- CaCu$_2$Zn$_2$ (I4/mmm): SevenNet-0 (machine-learned potential) volume of the conventional unit cell (20 atoms) 358.1 Å³
- InZr$_4$TiN$_4$ (Cm): DFT (PBEsol) volume of the conventional unit cell (Z = 2) 279.3 Å³, volume per atom 13.96 Å³
- Ba4SrAl5Sn (P-6m2): r2SCAN meta-GGA unit cell volume (11 atoms) 347.9 Å³, volume per atom 31.63 Å³
- BaIrRhCu (R3m): PET-OMat-S (machine-learned potential) conventional cell volume (hexagonal axes, 12 atoms) 276.2 Å³
- HfMoN$_2$ (P312): r2SCAN-L volume of the conventional unit cell (Z = 3) 131.7 Å³
- LiF (Pm-3m): r2SCAN meta-GGA volume of the unit cell (Z = 1) 15.94 Å³
- Cr$_2$Th$_3$N$_6$ (I4/mmm): r2SCAN meta-GGA cell volume V 289.5 Å³, number of formula units Z 2
- CoPt$_2$Ni$_2$Si$_4$ (P3m1): r2SCAN+rVV10 unit-cell volume 122.9 Å³, number of formula units Z 1